At the HSE06+BSE level, Ba2MgO2I2 in I4/mmm shows an Eb (lowest direct exciton) of 0.730 eV, an excitation energy of the lowest-lying bright excitonic state of 3.992 eV and a BSE refractive index at 589 nm of 2.119. According to DFT-r2SCAN, Fe4Pd7Pt in P-1 has a shortest Fe–Pd bond length of 2.58 Å and a shortest Fe–Pt bond length of 2.70 Å. At the DFT-r2SCAN level, H1 O5 Pb1 V1 Zn1 in Pnma, No. 62 shows a second-order elastic constant C44 of 28.2 GPa, a second-order elastic constant C55 of 35.3 GPa and a second-order elastic constant C66 of 39.2 GPa. According to DFT-r2SCAN, the La-Ni-Au-Al compound La2NiAu3Al4 in P-4m2, No. 115 has a plasma frequency of 4.22 eV, a Fermi velocity vF (rms) of 4.82 ×10⁵ m/s, a product of resistivity and mean free path of 13.9 ×10⁻¹⁶ Ω m², a lowest free-carrier plasma energy of 2.75 eV, a largest intraband plasma frequency of 4.79 eV and a ρλ product along the best axis of 10.8 ×10⁻¹⁶ Ω m². At the r²SCAN with HSE06 band edges level, Si-site Co (Co_Si) in zinc blende Ge0.5Si0.5 shows an emission bandwidth at 300 K for electron capture by a center of charge 0 of 0.22 eV. According to PET-OMat-S (machine-learned potential), Al2 As2 In1 N1 in P3m1, No. 156 (remark: without LO-TO splitting) has a top zone-centre optical mode of 665 cm⁻¹. According to r²SCAN+rVV10, P63mc BeO(10-10) on I-42d AgInS2(110) has an ideal work of separation of 0.78 J/m², a minimum interfacial distance of 2.16 Å and an interface dipole potential of -0.80 eV. According to DFT-r2SCAN, Sc39N34 in P-3m1 has a V/N of 12.3 A^3/atom. At the DFT-HSE06 level, interstitial S in MgZnS2 in P-4m2 shows a donor level (0/+) above Ev of 0.36 eV, a donor ionization energy (0/+) of 3.45 eV, a transition level (2-/0) above Ev of 3.36 eV and a transition level (2-/0) below Ec of 0.45 eV. According to DFT-HSE06, the Sc-Au-Al compound Sc2AuAl in P4/mmm, No. 123 (remark: without LO-TO splitting) has a top zone-centre optical mode of 265 cm⁻¹. At the MACE-MPA-0 (machine-learned potential) level, Lu2Pd3ZnSi4 in P-4m2 shows a K0 of 127 GPa. At the PBEsol+U level, Mn substituting for Sn in rutile SnO2 in P42/mnm (1 in 8) shows a total magnetic moment per cell of 3 Bohr magnetons and a highest spin moment of any atom of 3.083 Bohr magnetons. At the r²SCAN-L level, the Li-Ga compound LiGa3 in Cmmm, No. 65 shows an electronic DOS in a window of about ±0.2 eV centered on the Fermi energy of 0.334 states/eV per atom and a Fermi-surface average of vF of 11.62 10⁵ m/s. At the r²SCAN shifted to the HSE06 gap level, Al2WO6 (aluminum tungsten oxide) in P-31m, No. 162 shows a long-wavelength index of refraction of 2.20, an ε∞ of 4.86, an index of refraction n for 589 nm light of 2.29, a birefringence Δn at long wavelengths of 0.102, a birefringence at 589 nm of 0.137 and a V-number of 18. Experimentally, SnNb2O6 (C2/c) has an optical gap of 2.3 eV (powder, diffuse reflectance). According to B3LYP, SnNb2O6 in C2/c (on the r2SCAN structure) has a theoretical band gap Eg of 3.00 eV. At the HSE06 + spin-orbit coupling level, n-type carriers in ordered Ga0.5Al0.5P in P-4m2, No. 115 shows a maximum power factor per unit relaxation time (PF/τ) for Seebeck magnitudes ≥ 100 μV/K at 600 K of 36 ×10¹⁰ W/(m K² s).